Calculated properties

FeLa2NiSi2 (space group P4/nmm, tetragonal), u: 7.2, j: 0.88, double counting: fixed, kelvin: 600 by PBEsol+DMFT at 600 K with U = 7.2 eV, J = 0.88 eV and a fixed double counting → smaller of the magnetic-ion shares of the valence and conduction band edge states in DMFT, taken as 0 when no gap exists or a wide band sets it 0.00 %
Co5Si3 (space group I4/mcm, tetragonal), double counting: fixed, bands: pbesol, kelvin: 600 by PBEsol+DMFT at 600 K with a fixed double counting → smaller of the magnetic-ion shares of the valence and conduction band edge states in DMFT, taken as 0 when no gap exists or a wide band sets it 0.00 %